Calculations on LaRh2Si2 (I4/mmm) with r²SCAN yield a conventional cell volume of 176.2 Å³ and a number of formula units Z of 2.
With PBE+D3(BJ), we obtain for w-AlN a unit cell volume of 41.99 Å³ and a number of formula units Z of 2.
With PET-OMAD-S (machine-learned potential), we obtain for D022 TiAl3 (I4/mmm) a unit cell volume (Z = 2) of 124.8 Å³.
With PET-MAD-S 1.6 (machine-learned potential), we obtain for In5TlBi6 (P-4m2) a unit-cell volume of 369.3 Å³ and a number of atoms in the cell of 12.
With PET-OMat (a learned potential that was trained on PBE), at its own relaxed structure and not DFT's, we obtain for A15 Cr3Ga a cell volume V (8 atoms) of 96.72 Å³ and a volume per atom of 12.09 Å³.
Calculations on Ge3Sn (Fm-3m) with GGA-PBEsol yield a unit cell volume of 323.8 Å³ and a number of formula units Z of 4.
With r²SCAN, we obtain for Ta3VB4 (Cm) a unit cell volume of 172.2 Å³ and a number of atoms in the cell of 16.
Calculations on CrRhZnGa (F-43m) with r²SCAN yield a cell volume of 219.2 Å³ and a number of atoms in the cell of 16.
Calculations on RhCuAg3 (Cm) with r²SCAN yield a volume of the unit cell (Z = 2) of 154.1 Å³.
Calculations on Al2Ge3 (Fmmm) with HSE yield a unit cell volume of 354.8 Å³ and a number of atoms in the cell of 20.
Calculations on AgAu2Al (P6_3/mmc) with LDA yield a unit cell volume of 136.5 Å³, a number of formula units Z of 2 and a volume per atom of 17.07 Å³.
With PET-OMAD-S (machine-learned potential), we obtain for zincblende CoN a volume of the conventional unit cell of 73.75 Å³, a number of formula units Z of 4 and a volume per atom of 9.219 Å³.